Computed values

nickel tantalum sulfide (Ni3Ta2S8) [C2/m, monoclinic] | PBE | total magnetic moment: 0.00 μB per formula unit
mercury cadmium vanadium oxide (Hg12Cd11VO24) [C2/m, monoclinic] | r²SCANh (remark: the magnetic order is undecided) | total magnetic moment: 1.89 μB per formula unit
sodium gold cobalt oxide (NaAuCo2O3) [P2_12_12_1, orthorhombic] | PBE+U | total magnetic moment: 0.00 μB per formula unit
Mg2SnGeN4 [Pmn21] | r2SCAN | total magnetic moment: 0.00 μB per formula unit